First-principles data

With r²SCAN+rVV10, we obtain for rhombohedral YBiTe3 (yttrium bismuth telluride) [R3m, No. 160] (remark: without LO-TO splitting) a highest Γ-point phonon frequency of 183 1/cm.
With HSE, we obtain for BaCuScTeS2 [Cmcm] a computed band gap Eg of 0.96 eV.
Calculations on CuAu2Zn [P4/mmm] with r²SCAN yield a main component Vzz of the EFG tensor at Cu of -1.26 ×10²¹ V/m², a ηQ(Cu) of 0.00, a magnitude of CQ(Cu) of 6.73 MHz, a max. NQR freq. (Cu) of 3.36 MHz and a ηQ(Zn) of 0.00.
With GGA-PBEsol, we obtain for the neutral Ga vacancy (V_Ga) in monoclinic Cu4GaGe (copper gallium germanide) [C2/m, No. 12] (24-atom supercell, referenced to the pure elements) a formation energy E_f of 1.58 eV.